DFT results

[HSE06 + spin-orbit coupling] Hf2Se3S (space group P-3m1, No. 164), holes: (S²σ/τ)_max at T = 300 K = 9.0 ×10¹⁰ W/(m K² s), (S²σ/τ)_max at T = 600 K = 24 ×10¹⁰ W/(m K² s), (S²σ/τ)_max at T = 900 K = 39 ×10¹⁰ W/(m K² s)
[r2SCAN + spin-orbit coupling] AgCdGaTe3 (space group Cm), electrons (remark: The undoped crystal's own electrons and holes change the coefficient by 10 μV/K or more up to 10¹⁸ per cm³ at 600 K and up to 10¹⁹ at 900 K, and the second set's often at heavier doping and lower temperature too. Those values hang on the gap, and on giving electrons and holes the same relaxation time. r2SCAN usually makes a gap too narrow. HSE06 gives these bands a gap of 0.61 eV): highest power factor normalised by the relaxation time at 300 K with a Seebeck coefficient of magnitude no less than 100 microvolts per K = 0.97 ×10¹⁰ W/(m K² s), highest power factor normalised by the relaxation time at 600 K with a Seebeck coefficient of magnitude no less than 100 microvolts per K = 18 ×10¹⁰ W/(m K² s)
[r2SCAN + spin-orbit coupling] Ca2Ta2O7 (space group Fd-3m), electrons: (S²σ/τ)_max at T = 300 K = 12 ×10¹⁰ W/(m K² s), (S²σ/τ)_max at T = 600 K = 22 ×10¹⁰ W/(m K² s), (S²σ/τ)_max at T = 900 K = 25 ×10¹⁰ W/(m K² s)
[r2SCAN + spin-orbit coupling] BaZn2Sb2 (space group Pnma), electrons (remark: The undoped crystal's own electrons and holes change the coefficient by 10 μV/K or more up to 10¹⁹ per cm³ at 300 K, up to 10²⁰ at 600 K and up to 10²⁰ at 900 K, and the second set's often at heavier doping and lower temperature too. Those values hang on the overlap, and on giving electrons and holes the same relaxation time. r2SCAN can close a real gap. HSE06 gives these bands a gap of 0.05 eV): highest power factor normalised by the relaxation time at 300 K with a Seebeck coefficient of magnitude no less than 100 microvolts per K = 3.6 ×10¹⁰ W/(m K² s), highest power factor normalised by the relaxation time at 600 K with a Seebeck coefficient of magnitude no less than 100 microvolts per K = 13 ×10¹⁰ W/(m K² s), highest power factor normalised by the relaxation time at 900 K with a Seebeck coefficient of magnitude no less than 100 microvolts per K = 24 ×10¹⁰ W/(m K² s)
[r2SCAN + spin-orbit coupling] RhAsS (space group Pca21, No. 29), electrons (remark: The undoped crystal's own electrons and holes change the coefficient by 10 μV/K or more up to 10¹⁸ per cm³ at 900 K, and the second set's often at heavier doping and lower temperature too. Those values hang on the gap, and on giving electrons and holes the same relaxation time. r2SCAN usually makes a gap too narrow. HSE06 gives these bands a gap of 1.83 eV): (S²σ/τ)_max at T = 300 K = 24 ×10¹⁰ W/(m K² s), (S²σ/τ)_max at T = 600 K = 64 ×10¹⁰ W/(m K² s), (S²σ/τ)_max at T = 900 K = 96 ×10¹⁰ W/(m K² s)
[HSE06 + spin-orbit coupling] Ca3Mg2Cu2As4 (space group P-3m1, No. 164), holes: (S²σ/τ)_max at T = 300 K = 4.5 ×10¹⁰ W/(m K² s), (S²σ/τ)_max at T = 600 K = 12 ×10¹⁰ W/(m K² s), (S²σ/τ)_max at T = 900 K = 20 ×10¹⁰ W/(m K² s)
[HSE06 + spin-orbit coupling] Ag2Hf(BO3)2 (space group C2/m, No. 12), holes: (S²σ/τ)_max at T = 300 K = 12 ×10¹⁰ W/(m K² s), (S²σ/τ)_max at T = 600 K = 25 ×10¹⁰ W/(m K² s), (S²σ/τ)_max at T = 900 K = 32 ×10¹⁰ W/(m K² s)
[r2SCAN+U + spin-orbit coupling] Ca2W3O8 (space group Cm, No. 8), electrons: (S²σ/τ)_max at T = 300 K = 15 ×10¹⁰ W/(m K² s), (S²σ/τ)_max at T = 600 K = 20 ×10¹⁰ W/(m K² s), (S²σ/τ)_max at T = 900 K = 19 ×10¹⁰ W/(m K² s)
[r2SCAN + spin-orbit coupling] MgZn7O8 (space group Cm, No. 8), holes: (S²σ/τ)_max at T = 300 K = 14 ×10¹⁰ W/(m K² s), (S²σ/τ)_max at T = 600 K = 38 ×10¹⁰ W/(m K² s), (S²σ/τ)_max at T = 900 K = 54 ×10¹⁰ W/(m K² s)
[r2SCAN + spin-orbit coupling] Cd2GeSiAs4 (space group I-4), electrons (remark: The undoped crystal's own electrons and holes change the coefficient by 10 μV/K or more up to 10¹⁸ per cm³ at 900 K, and the second set's often at heavier doping and lower temperature too. Those values hang on the gap, and on giving electrons and holes the same relaxation time. r2SCAN usually makes a gap too narrow. HSE06 gives these bands a gap of 1.01 eV): (S²σ/τ)_max at T = 300 K = 3.7 ×10¹⁰ W/(m K² s), (S²σ/τ)_max at T = 600 K = 13 ×10¹⁰ W/(m K² s), (S²σ/τ)_max at T = 900 K = 27 ×10¹⁰ W/(m K² s)
[HSE06 + spin-orbit coupling] BaAgTeF (space group P4/nmm), holes: (S²σ/τ)_max at T = 300 K = 5.4 ×10¹⁰ W/(m K² s), (S²σ/τ)_max at T = 600 K = 10 ×10¹⁰ W/(m K² s), (S²σ/τ)_max at T = 900 K = 17 ×10¹⁰ W/(m K² s)
[r2SCAN + spin-orbit coupling] CuIrSiS4 (space group Imma), electrons: (S²σ/τ)_max at T = 300 K = 14 ×10¹⁰ W/(m K² s), (S²σ/τ)_max at T = 600 K = 43 ×10¹⁰ W/(m K² s), (S²σ/τ)_max at T = 900 K = 69 ×10¹⁰ W/(m K² s)
[HSE06 + spin-orbit coupling] Ba6TeSe2S3 (space group C2/m, No. 12), electrons: (S²σ/τ)_max at T = 300 K = 10 ×10¹⁰ W/(m K² s), (S²σ/τ)_max at T = 600 K = 28 ×10¹⁰ W/(m K² s), (S²σ/τ)_max at T = 900 K = 48 ×10¹⁰ W/(m K² s)
[r2SCAN + spin-orbit coupling] GaAl2(PO4)3 (space group C2), holes (remark: The holes are so heavy that they may hop rather than move in bands, which the calculation assumes): (S²σ/τ)_max at T = 600 K = 9.2 ×10¹⁰ W/(m K² s), (S²σ/τ)_max at T = 900 K = 9.3 ×10¹⁰ W/(m K² s)
[r2SCAN + spin-orbit coupling] AgGaSiO4 (space group I-4, No. 82), electrons: (S²σ/τ)_max at T = 300 K = 2.6 ×10¹⁰ W/(m K² s), (S²σ/τ)_max at T = 600 K = 7.3 ×10¹⁰ W/(m K² s), (S²σ/τ)_max at T = 900 K = 13 ×10¹⁰ W/(m K² s)
[r2SCAN + spin-orbit coupling] TiRuRhAl (space group F-43m, No. 216), electrons (remark: The undoped crystal's own electrons and holes change the coefficient by 10 μV/K or more up to 10¹⁹ per cm³ at 300 K, up to 10²⁰ at 600 K and up to 10²¹ at 900 K, and the second set's often at heavier doping and lower temperature too. Those values hang on the gap, and on giving electrons and holes the same relaxation time. HSE06 gives these bands a gap of 0.45 eV): (S²σ/τ)_max at T = 300 K = 44 ×10¹⁰ W/(m K² s), (S²σ/τ)_max at T = 600 K = 72 ×10¹⁰ W/(m K² s), (S²σ/τ)_max at T = 900 K = 92 ×10¹⁰ W/(m K² s)
[r2SCAN + spin-orbit coupling] Bi3CuS5 (space group C2/m, No. 12), electrons (remark: The undoped crystal's own electrons and holes change the coefficient by 10 μV/K or more up to 10¹⁹ per cm³ at 300 K, up to 10²⁰ at 600 K and up to 10²⁰ at 900 K, and the second set's often at heavier doping and lower temperature too. Those values hang on the gap, and on giving electrons and holes the same relaxation time. r2SCAN usually makes a gap too narrow. HSE06 gives these bands a gap of 0.38 eV): (S²σ/τ)_max at T = 300 K = 3.7 ×10¹⁰ W/(m K² s), (S²σ/τ)_max at T = 600 K = 6.9 ×10¹⁰ W/(m K² s), (S²σ/τ)_max at T = 900 K = 10 ×10¹⁰ W/(m K² s)
[HSE06 + spin-orbit coupling] SrCaF4 (space group R-3m, No. 166), holes: (S²σ/τ)_max at T = 300 K = 23 ×10¹⁰ W/(m K² s), (S²σ/τ)_max at T = 600 K = 26 ×10¹⁰ W/(m K² s), (S²σ/τ)_max at T = 900 K = 22 ×10¹⁰ W/(m K² s)
[r2SCAN + spin-orbit coupling] CuPt2S4 (space group P2/m, No. 10), holes (remark: The undoped crystal's own electrons and holes change the coefficient by 10 μV/K or more up to 10¹⁹ per cm³ at 600 K and up to 10²⁰ at 900 K, and the second set's often at heavier doping and lower temperature too. Those values, of which some even have their sign reversed, hang on the gap, and on giving electrons and holes the same relaxation time. r2SCAN usually makes a gap too narrow. HSE06 gives these bands a gap of 0.98 eV): (S²σ/τ)_max at T = 300 K = 27 ×10¹⁰ W/(m K² s), (S²σ/τ)_max at T = 600 K = 42 ×10¹⁰ W/(m K² s), (S²σ/τ)_max at T = 900 K = 48 ×10¹⁰ W/(m K² s)
[HSE06 + spin-orbit coupling] Li4SrN2 (space group I41/amd, No. 141), electrons: (S²σ/τ)_max at T = 300 K = 2.4 ×10¹⁰ W/(m K² s), (S²σ/τ)_max at T = 600 K = 10 ×10¹⁰ W/(m K² s), (S²σ/τ)_max at T = 900 K = 21 ×10¹⁰ W/(m K² s)
[HSE06 + spin-orbit coupling] Ca2ZnGe2O7 (space group P-421m), electrons: (S²σ/τ)_max at T = 300 K = 2.7 ×10¹⁰ W/(m K² s), (S²σ/τ)_max at T = 600 K = 7.3 ×10¹⁰ W/(m K² s), (S²σ/τ)_max at T = 900 K = 13 ×10¹⁰ W/(m K² s)
[r2SCAN + spin-orbit coupling] zincblende gallium arsenide (space group F-43m, No. 216), electrons: (S²σ/τ)_max at T = 300 K = 11 ×10¹⁰ W/(m K² s), (S²σ/τ)_max at T = 600 K = 36 ×10¹⁰ W/(m K² s), (S²σ/τ)_max at T = 900 K = 71 ×10¹⁰ W/(m K² s)
[HSE06 + spin-orbit coupling] YZnInSe3 (space group Cmcm), holes: (S²σ/τ)_max at T = 300 K = 5.8 ×10¹⁰ W/(m K² s), (S²σ/τ)_max at T = 600 K = 15 ×10¹⁰ W/(m K² s), (S²σ/τ)_max at T = 900 K = 23 ×10¹⁰ W/(m K² s)
[HSE06 hybrid DFT] NaSmTe2 (space group R-3m, No. 166), electrons: (S²σ/τ)_max at T = 300 K = 12 ×10¹⁰ W/(m K² s), (S²σ/τ)_max at T = 600 K = 32 ×10¹⁰ W/(m K² s), (S²σ/τ)_max at T = 900 K = 57 ×10¹⁰ W/(m K² s)
[HSE06 + spin-orbit coupling] TlSb4F13 (space group I-4), electrons: highest power factor normalised by the relaxation time at 300 K with a Seebeck coefficient of magnitude no less than 100 microvolts per K = 6.0 ×10¹⁰ W/(m K² s)
[HSE06 + spin-orbit coupling] C8H6CdClN3O3S (space group P21, No. 4), electrons (remark: The electrons are so heavy that they may hop rather than move in bands, which the calculation assumes): (S²σ/τ)_max at T = 300 K = 4.5 ×10¹⁰ W/(m K² s), (S²σ/τ)_max at T = 600 K = 4.7 ×10¹⁰ W/(m K² s), (S²σ/τ)_max at T = 900 K = 4.0 ×10¹⁰ W/(m K² s)
[HSE06 + spin-orbit coupling] Cd2Sn2SbAs3 (space group C2), electrons: (S²σ/τ)_max at T = 300 K = 0.47 ×10¹⁰ W/(m K² s), (S²σ/τ)_max at T = 600 K = 1.6 ×10¹⁰ W/(m K² s), (S²σ/τ)_max at T = 900 K = 4.2 ×10¹⁰ W/(m K² s)